triclinic Cu2ZnSnTe3Se(010) surface (space group P1) was studied in r2SCAN+rVV10, where its γ_surf equals 0.5 J/m2. cubic Ba2ScIrO6 (space group Fm-3m) (at 300 K) was studied in r²SCAN, where its cubic anharmonic force as a percentage of the harmonic force at classical thermal displacements equals 14, its four-phonon percentage of the total scattering rate of heat-carrying phonons equals 6 and its tunnelling contribution as a percentage of thermal conductivity equals 3. Within HSE12, trigonal SnGe4Pb7 (space group P3m1) is found to have a calculated bandgap energy of 0.0 eV. Ni3In2Ge (space group P6/mmm) (on the lattice of Ni3In2Sn) was studied in SevenNet-0 (machine-learned potential) (remark: without LO-TO splitting), where its highest phonon wavenumber at q = 0 (without LO–TO splitting) equals 236 1/cm. orthorhombic RbPbPS4 (space group Pnma) was studied in r2SCAN+rVV10, where its modulus of elasticity in shear equals 6.5 GPa, its Young's modulus of elasticity equals 17.6 GPa, its Poisson coefficient equals 0.36, its crystallographic density D_x equals 4.06 g/cm3, its bulk modulus of elasticity equals 20.7 GPa and its universal elastic anisotropy (A_U) equals 5.1. As measured, RbPbPS4 (phase not stated) has a density of 4.053 g/cm³ (153 K, X-ray density, below the 182-184 K transition). rhombohedral Sc2AsS (space group R-3m) was studied in r²SCAN, where its median phonon energy weighted by contribution to the resistivity at 77 K equals 22 meV. Within r²SCAN, orthorhombic Pd8CuTe2 (space group Immm) is found to have a volume-normalised absorption cross-section of a small spherical particle in water over 400–700 nm of 20 μm²/μm³ and a volume-normalised absorption cross-section of a small spherical particle in water over 700–1350 nm of 4.2 μm²/μm³. cubic Sc6Al2O (space group Fm-3m) was studied in PBEsol, where its wavenumber of the lowest-lying optical phonon at the Brillouin zone centre (negative if imaginary) equals 106.0 1/cm. A Zn-on-Ba antisite in alpha-BaZn2As2 (space group Pnma) was studied in r2SCAN with HSE06 band edges, where its (-2/0) defect level above the top of the valence band equals 0.30 eV and its (-2/0) defect level below the bottom of the conduction band equals 0.48 eV. Within r2SCAN+U, monoclinic Sr2La2CoFeO8 (space group Pm) is found to have a calculated bandgap energy of 0.5 eV. Within HISS+SOC, rhombohedral CsBrF6 (caesium hexafluorobromate) (space group R-3m) (+2.25% biaxial strain in the (11-20) plane, other dimensions held) is found to have a wavenumber of the lowest-lying optical phonon at the Brillouin zone centre (negative if imaginary) of -30.24 1/cm. Zr at the La position in hexagonal La3CuSnSe7 (space group P63) was studied in r2SCAN+rVV10 with HSE06 band edges, where its zero-phonon line for hole capture in charge state 0 equals 1.65 eV, its Franck–Condon shift for hole capture at charge 0 equals 0.26 eV, its mean phonon energy of the q → q + 1 hole-capture transition with q = 0 equals 18 meV, its lower bound on the Huang–Rhys factor S for hole capture in charge state 0 equals 14.9, its classical activation energy for non-radiative capture of a hole by the defect with charge 0 equals 1.83 eV and its emission maximum assuming radiative hole capture by a center of charge 0 equals 1.38 eV.